According to PBEsol, GaIn$_2$Na (space group P4/mmm) (wavelength: 633, thickness: 10) has a least plasma energy over polarisations of 8.73 eV, a ratio of the second-greatest to the greatest of the three principal plasma energies of 0.98, a reflectance at 633 nm of 87 %, a plasmonic quality −ε1/ε2 at 633 nm of 2.33, a lightness L* of 95 and a redness a* of 0.00.
At the r²SCAN+rVV10 level, Pu2NI3 (space group C2/m) shows a volume of 31.4 Å³/atom.